First-principles data

formula	space group	system	functional	remark	result
F-43m GaSb(110) on Fm-3m Li2Se(110), fit 2	-	-	r²SCAN+rVV10 with HSE06 band edges	-	Ev(film) - Ev(substrate) 2.46 eV; Ec(film) - Ec(substrate) -0.601 eV
KInAl2Te4	I422	(110) surface plane	r2SCAN	may be polar	γ_surf 0.57 J/m^2
In4AsP3	Pm-3m	+1% uniaxial strain along [110]	LDA (VWN)	-	N(E) within ~0.2 eV of EF 0.589 states/eV per atom
Mo0.75Ir0.25O2	P42/mnm	random alloy	r²SCAN+U	-	mixing enthalpy 9.2 meV/atom; regular-solution coefficient of the mixing energy 0.148 eV per shared site; net spin moment ms 0.42 μB/atom; theoretical density 7.44 g/cm³; relative volume deviation from Vegard's law 0.0 %